First-principles data

According to the study of adsorption in BEEF-vdW (on RPBE's structures), the (211) surface of CaRh4As2 in P42/mnm has a spread of the adsorption energy of H over BEEF-vdW's ensemble of 0.08 eV, a spread of the adsorption energy of S over BEEF-vdW's ensemble of 0.11 eV and a spread of the adsorption energy of H less that of S over BEEF-vdW's ensemble of 0.06 eV.